Simulation summary

r2SCAN+rVV10 run on α-La2S3, T/K = 300 finished: phonon frequency below which 50% of the heat is carried = 52 cm^-1, phonon frequency below which 90% of the heat is carried = 126 cm^-1
r²SCAN run on BaYCuS3 (space group Cmcm), at 300 K finished: phonon frequency below which 50% of the heat is carried = 55 cm^-1, phonon frequency below which 90% of the heat is carried = 143 cm^-1
r2SCAN+rVV10 run on hexagonal KHg2O2I (space group No. 180), T/K = 300 finished: phonon frequency below which 50% of the heat is carried = 48 cm^-1, phonon frequency below which 90% of the heat is carried = 179 cm^-1
r²SCAN run on Gd2Ge2O7 (space group P41212), at 300 K finished: phonon frequency below which 50% of the heat is carried = 53 cm^-1, phonon frequency below which 90% of the heat is carried = 107 cm^-1
r2SCAN+rVV10 run on BaErAgSe3 (space group Cmcm), at 300 K finished: phonon frequency below which 50% of the heat is carried = 35 cm^-1, phonon frequency below which 90% of the heat is carried = 93 cm^-1
r²SCAN run on tetragonal Na4NpO5 (space group No. 87), T/K = 300 finished: phonon frequency below which 50% of the heat is carried = 51 cm^-1, phonon frequency below which 90% of the heat is carried = 279 cm^-1
r2SCAN+rVV10 run on chalcopyrite MgSnSb2, T/K = 300 finished: phonon frequency below which 50% of the heat is carried = 26 cm^-1, phonon frequency below which 90% of the heat is carried = 56 cm^-1
r²SCAN run on cubic Co21Ge2B6 (space group No. 225), T/K = 600 finished: phonon frequency below which 50% of the heat is carried = 70 cm^-1, phonon frequency below which 90% of the heat is carried = 200 cm^-1
r²SCAN run on MgGaRhO4 (space group P4122), at 300 K finished: phonon frequency below which 50% of the heat is carried = 66 cm^-1, phonon frequency below which 90% of the heat is carried = 124 cm^-1
r2SCAN+rVV10 run on triclinic ZnInGaTe2Se2 (space group No. 1), T/K = 300 finished: phonon frequency below which 50% of the heat is carried = 31 cm^-1, phonon frequency below which 90% of the heat is carried = 57 cm^-1
r²SCAN run on orthorhombic AlVO4 (space group No. 63), T/K = 300 finished: phonon frequency below which 50% of the heat is carried = 119 cm^-1, phonon frequency below which 90% of the heat is carried = 306 cm^-1
r2SCAN+rVV10 run on tetragonal ordered Mg0.25Cd0.5Zn0.25Te (space group No. 82), T/K = 300 finished: phonon frequency below which 50% of the heat is carried = 23 cm^-1, phonon frequency below which 90% of the heat is carried = 58 cm^-1
r²SCAN run on DyAl3(BO3)4 (space group R32), at 600 K finished: phonon frequency below which 50% of the heat is carried = 126 cm^-1, phonon frequency below which 90% of the heat is carried = 347 cm^-1
r2SCAN+rVV10 run on monoclinic NiMnS4 (space group No. 12), T/K = 600 finished: phonon frequency below which 50% of the heat is carried = 93 cm^-1, phonon frequency below which 90% of the heat is carried = 157 cm^-1
r2SCAN+rVV10 run on rhombohedral MgIn2Se4 (space group No. 166), T/K = 300 finished: phonon frequency below which 50% of the heat is carried = 44 cm^-1, phonon frequency below which 90% of the heat is carried = 80 cm^-1
r²SCAN run on AgCr4SnSe8 (space group F-43m), at 300 K finished: phonon frequency below which 50% of the heat is carried = 36 cm^-1, phonon frequency below which 90% of the heat is carried = 101 cm^-1
r²SCAN run on orthorhombic YNiSi (space group No. 62), T/K = 600 finished: phonon frequency below which 50% of the heat is carried = 63 cm^-1, phonon frequency below which 90% of the heat is carried = 129 cm^-1
r²SCAN run on Cu3Mo2O8(OH)2 (space group P-1), at 300 K finished: phonon frequency below which 50% of the heat is carried = 52 cm^-1, phonon frequency below which 90% of the heat is carried = 192 cm^-1
r²SCAN run on Y2Si4CN6 (space group P21/c), at 600 K finished: phonon frequency below which 50% of the heat is carried = 144 cm^-1, phonon frequency below which 90% of the heat is carried = 608 cm^-1
r²SCAN run on FeSi-type RuSi (space group No. 198), T/K = 300 finished: phonon frequency below which 50% of the heat is carried = 78 cm^-1, phonon frequency below which 90% of the heat is carried = 204 cm^-1
r²SCAN run on DyVO4 (space group I41/a), at 300 K finished: phonon frequency below which 50% of the heat is carried = 64 cm^-1, phonon frequency below which 90% of the heat is carried = 232 cm^-1
r2SCAN+rVV10 run on orthorhombic Ba2MgZrSe5 (space group No. 36), T/K = 300 finished: phonon frequency below which 50% of the heat is carried = 31 cm^-1, phonon frequency below which 90% of the heat is carried = 87 cm^-1
r²SCAN run on monoclinic ordered ZnSiAs0.5P1.5 (space group No. 5), T/K = 300 finished: phonon frequency below which 50% of the heat is carried = 48 cm^-1, phonon frequency below which 90% of the heat is carried = 94 cm^-1
r²SCAN run on Cu2InGaO4 (space group P-3m1), at 600 K finished: phonon frequency below which 50% of the heat is carried = 62 cm^-1, phonon frequency below which 90% of the heat is carried = 183 cm^-1
r2SCAN+U run on tetragonal SrLaMo2O8 (space group No. 82), T/K = 600 finished: phonon frequency below which 50% of the heat is carried = 53 cm^-1, phonon frequency below which 90% of the heat is carried = 182 cm^-1
r²SCAN run on orthorhombic KFe2Se3 (space group No. 63), T/K = 300 finished: phonon frequency below which 50% of the heat is carried = 79 cm^-1, phonon frequency below which 90% of the heat is carried = 250 cm^-1
r²SCAN run on Ga5P3Se2S (space group Pmm2), at 300 K finished: phonon frequency below which 50% of the heat is carried = 56 cm^-1, phonon frequency below which 90% of the heat is carried = 105 cm^-1
r²SCAN run on monoclinic YAg3P2S8 (space group No. 15), T/K = 300 finished: phonon frequency below which 50% of the heat is carried = 23 cm^-1, phonon frequency below which 90% of the heat is carried = 69 cm^-1
r2SCAN+rVV10 run on triclinic InPSeS3 (space group No. 1), T/K = 300 finished: phonon frequency below which 50% of the heat is carried = 35 cm^-1, phonon frequency below which 90% of the heat is carried = 58 cm^-1
r2SCAN+U run on SrMn4O8 (space group C2/m), at 300 K finished: phonon frequency below which 50% of the heat is carried = 121 cm^-1, phonon frequency below which 90% of the heat is carried = 324 cm^-1
r²SCAN run on orthorhombic BiAlO3 (space group No. 54), T/K = 600 finished: phonon frequency below which 50% of the heat is carried = 57 cm^-1, phonon frequency below which 90% of the heat is carried = 380 cm^-1
r²SCAN run on BaCu2O3 (space group Cmmm), at 600 K finished: phonon frequency below which 50% of the heat is carried = 59 cm^-1, phonon frequency below which 90% of the heat is carried = 247 cm^-1